First-principles data

| Compound | Symmetry | Theory | Eg (QSGW with vertex corrections) [eV] | Lowest direct QP bandgap (QSGW incl. vertex correction) [eV] |
|---|---|---|---|---|
| GaSiS₃ | P3̄1m | QSGW with the vertex | 2.63 | 3.20 |